DFT results

Mn2SnV3(PO4)6 (P1)
functional: r²SCAN+U
modulus of rigidity: 57.5 GPa
elastic modulus: 152 GPa
Poisson ratio: 0.32
calculated density: 3.53 g/cm^3
bulk modulus under hydrostatic loading: 142 GPa
universal anisotropic index: 0.11

Ni8Pt2Ge (C2/m)
functional: r2SCAN
total magnetic moment per atom: 0.45 Bohr magnetons per atom